Computed values

Y2CoIn8 (P4/mmm), on the lattice of Sc2CoIn8
functional: DFT-r2SCAN
average nearest-neighbour interatomic distance: 2.927 Å
average distance from the Y site to its 12 nearest neighbors: 3.172 Å

VNi4Ir (Cmcm)
functional: DFT-r2SCAN
total magnetic moment per atom: 0.14 μB per atom

LaNiZnGa (R3m)
functional: DFT-HSE06
theoretical bandgap energy: 0.00 eV

CuZn6Ga2 (Immm)
functional: DFT-r2SCAN
absorptive part of the interband relative permittivity at 3 eV: 12
absorptive part of the interband relative permittivity at 5 eV: 3.5

Ag2InGaSe4 (I-4)
functional: DFT-PBEsol
cell volume per atom: 25.8 Å^3/atom

(20-1) AcBi3S6 surface (P21/m)
functional: r²SCAN+rVV10
remark: perhaps lowered by a distortion
surface formation energy: 0.49 J m-2

Ti5AgAl4 (P4/mmm)
functional: DFT-r2SCAN
⟨V_Bader⟩(Ti): 12.9 Å3
⟨V_Bader⟩(Ag): 21.0 Å3
⟨V_Bader⟩(Al): 19.3 Å3

Ca2Ru5Ga9 (I4/mmm)
functional: DFT-r2SCAN
V_zz at the Ca nucleus: -4.55 ×10²¹ V/m²
EFG asymmetry (Ca): 0.95
Ca NQCC (absolute value): 4.49 MHz
highest-frequency Ca NQR line: 0.869 MHz

Sc2MgIn5 (Pbam)
functional: DFT-r2SCAN
Mg NQCC (absolute value): 3.61 MHz
highest-frequency Mg NQR line: 1.07 MHz

Co2Pt2Ni3 (R-3m)
functional: DFT-r2SCAN
formation energy: 0.02 eV atom⁻¹

RbHg2InF8 (P-1)
functional: DFT-r2SCAN
⟨V_Bader⟩(Rb): 24.4 Å3
⟨V_Bader⟩(Hg): 20.7 Å3
⟨V_Bader⟩(In): 11.4 Å3
⟨V_Bader⟩(F): 15.3 Å3

BaAs2O6 (C2/c), fluorine incorporated on the oxygen sublattice, site 8f at 0.18 0.38 0.04, in the growth that favours it most
functional: r²SCAN with HSE06 band edges
defect formation energy of the +1 charge state for E_F at the valence band edge: -1.93 eV
defect formation energy of the 0 charge state for E_F at the valence band edge: 1.58 eV
defect formation energy of the -1 charge state for E_F at the valence band edge: 4.26 eV

Pd5Cu2Al (Pbam)
functional: DFT-r2SCAN
⟨V_Bader⟩(Pd): 16.6 Å3
⟨V_Bader⟩(Cu): 11.1 Å3
⟨V_Bader⟩(Al): 5.6 Å3

LaSiBi (Cmcm)
functional: r²SCAN+rVV10
plasma frequency: 3.33 eV
root-mean-square Fermi velocity: 5.69 ×10⁵ m/s
ρ_0 × λ: 27.3 ×10⁻¹⁶ Ω m²
minimum unscreened plasma frequency: 2.76 eV
maximum Drude plasma frequency: 3.96 eV
ρλ product along the best axis: 20.0 ×10⁻¹⁶ Ω m²

fluorite-type SrCl2 (Fm-3m)
functional: optB88-vdW
theoretical bandgap energy: 5.19 eV
experimental value: band gap = 7.5 eV

tetragonal Pt2Si (101) on a trigonal CaO2H2 (0001) substrate
functional: r²SCAN+rVV10
shortest interfacial contact distance: 2.41 Å
interface dipole: 0.79 eV

SiAsS (P-1)
functional: r²SCAN+rVV10
shear modulus G: 13 GPa
E-modulus: 34 GPa

Cu2MgSiSe3.583S0.417 (Pmn21), random alloy
functional: DFT-HSE06
theoretical band-gap energy (incl. SOC): 2.18 eV
theoretical bandgap bowing coefficient b: 0.16 eV

C8H5BF3IO4 (P-1)
functional: r²SCAN+rVV10
first-neighbor distance r(O–I): 2.05 Å

monoclinic CuAl (001) on a tetragonal ThOS (001) substrate
functional: r²SCAN+rVV10
shortest interfacial contact distance: 2.32 Å
interface dipole: -0.337 eV

Pb2B2O5 (P1), carbon incorporated on the oxygen sublattice, site 1a at 0.9 0.43 0.41, in the growth that favours it most
functional: r²SCAN with HSE06 band edges
remark: further charges may be stable
defect formation energy of the -2 charge state for E_F at the valence band edge: 9.22 eV

Y4Ir3Au (P4/mmm), at 1.5 GPa
functional: r²SCAN-L
remark: doubtful
average DOS within approximately ±0.2 eV of the Fermi level: 0.453 states/eV per atom

NbW4TiC6 (P-6m2)
functional: DFT-PBEsol
lowest zone-center optical phonon frequency (negative if imaginary): 57.16 cm^-1

Rb2SiSe4 (C2/m)
functional: r²SCAN+rVV10
electron DOS mass m_de: 1.8 m₀
effective density of states in the conduction band at 300 K: 5.9e+19 per cm³
spacing of the two lowest CBs: 0.34 eV
hole effective mass: 1.2 m₀
effective hole mass for density of states calculations: 2.7 m₀
VB effective density of states at 300 K: 1.1e+20 per cm³